DFT results

[r2SCAN+rVV10] AuSbTe (P-3m1): crystal density = 9.80 g/cm3, crystal binding energy relative to isolated atoms = 3.09 eV atom⁻¹, electronic density of states at the Fermi level N(E_F) = 0.435 per eV per atom